DFT results

We ran DFT (PBEsol) on Cr7Ga3 (C2/m, No. 12) (remark: doubtful) and found that its unit cell volume (20 atoms) is 249.1 Å³. When Y3HfO (Pm-3m, No. 221) is calculated with OFR2, the volume of the unit cell (5 atoms) is 109.5 Å³.